Calculated properties

When Al₆Te₂Se₃S [P3m1] is calculated with PBEsol+D3, the hole conductivity effective mass (directional harmonic mean) is 0.323 m₀.
When In₂Al₃P₅ [I4̄m2] (3 GPa) is calculated with r²SCAN, the average volume per atom is 21.7 Å³/atom.